Computed values

r²SCAN run on PdCu₄Al₅ in P4/mmm finished: shear modulus = 48.3 GPa, Young's modulus = 130 GPa, Poisson ratio = 0.34, density = 6.23 g/cm³, hydrostatic bulk modulus = 137 GPa, universal anisotropy index = 4.1
r²SCAN run on Sm₂Pd₂Pb in P4/mbm finished: shear modulus = 30.4 GPa, Young's modulus = 81.7 GPa, Poisson ratio = 0.34, density = 10.3 g/cm³, hydrostatic bulk modulus = 86.7 GPa, universal anisotropy index = 0.16
r2SCAN+rVV10 run on VTeSe in C2/m finished: shear modulus = 14.7 GPa, Young's modulus = 38.6 GPa, Poisson ratio = 0.31, density = 6.01 g/cm³, hydrostatic bulk modulus = 28.8 GPa, universal anisotropy index = 4.5
r²SCAN run on La2Ni4AuSi3 in P-4m2 finished: shear modulus = 36.3 GPa, Young's modulus = 99.5 GPa, Poisson ratio = 0.37, density = 7.88 g/cm³, hydrostatic bulk modulus = 129 GPa, universal anisotropy index = 0.85